Calculated properties

Formula  Symmetry  Theory  Volume of the conventional unit cell [Å³]  Number of atoms in the cell
ZnCr2Ge  Fm-3m  r2SCAN  233.8  16